Computed values

| formula | space group | system | functional | remark | result |
|---|---|---|---|---|---|
| magnesium germanide | P4/nmm | - | revTPSS | doubtful: it includes the strain energy of another functional's geometry | energy relative to the Fm-3m structure 59.13 meV/atom |
| LaV3O9 | P21/m | conduction-band electrons | r2SCAN + spin-orbit coupling | - | Seebeck coefficient at 300 K (doping 1e+18 per cm³) -700 μV/K; Seebeck coefficient at 300 K (doping 1e+19 per cm³) -502 μV/K; Seebeck coefficient at 300 K (doping 1e+20 per cm³) -307 μV/K; Seebeck coefficient at 300 K (doping 1e+21 per cm³) -131 μV/K |
| Ba2CaBi2 | Ibam | - | r2SCAN+rVV10 shifted to the HSE06 gap | - | calculated onset above band gap 0.10 eV; onset of direct absorption at 10 per μm 2.05 eV; direct absorption at 589 nm 11 per μm; efficiency of an ideal solar cell 0.5 μm thick by direct absorption 28.9 % |
| cubic ruthenium aluminide (110)/rock-salt potassium iodide (100) | - | - | r2SCAN+rVV10 with HSE06 band edges | this method failed a lab check: a barrier's change between two metals on one substrate | electron barrier 1.51 eV; hole barrier 3.20 eV |
| CuMn4AlSe8 | F-43m | - | r²SCAN | - | mean Bader charge (Cu) 0.49 e; mean Bader charge (Mn) 1.20 e; mean Bader charge (Al) 2.20 e; mean Bader charge (Se) -0.94 e |
| ZnB3O4(OH)3 | P21/c | - | HSE06 | - | calculated least direct gap 6.91 eV; calculated band gap with spin-orbit coupling 6.91 eV |
| Cu2AlS3 | Cc | - | r²SCAN | - | absorption of a small sphere in water (400 to 700 nm) 3.2 μm²/μm³; absorption of a small sphere in water (700 to 1350 nm) 24 μm²/μm³ |
| Ag3O | P-31m | - | HSE06 + spin-orbit coupling | - | undoped Seebeck coefficient with scattering by density of states (300 K) -127 μV/K; undoped Seebeck coefficient with scattering by density of states (600 K) -118 μV/K; undoped Seebeck coefficient with scattering by density of states (900 K) -111 μV/K |
| KSr2V4Si2N11 | P4bm | - | at 0 K, r2SCAN | - | largest clamped Pockels coefficient r 6.19 pm/V; largest clamped n³r 119.6 pm/V; clamped n³r over the permittivity along the field in the best direction 7.30 pm/V |
| MgHfNiRh | F-43m | - | r²SCAN | - | electrons per atom (filled shells, Hf 5d) 3.2; band centre from the Fermi level (filled shells, Hf 5d) -2.86 eV; electrons per atom (filled shells, Ni 3d) 8.9; band centre from the Fermi level (filled shells, Ni 3d) -2.09 eV; electrons per atom (filled shells, Rh 4d) 8.5; band centre from the Fermi level (filled shells, Rh 4d) -3.06 eV |
| BiZnInS4 | Imma | conduction-band electrons | HSE06 + spin-orbit coupling | - | Seebeck coefficient at 300 K (doping 1e+18 per cm³) -316 μV/K; Seebeck coefficient at 300 K (doping 1e+19 per cm³) -137 μV/K; Seebeck coefficient at 300 K (doping 1e+20 per cm³) -47 μV/K |
| KMnNpSe3 | P21/m | - | r2SCAN+rVV10 | - | net moment 0.00 μB/atom |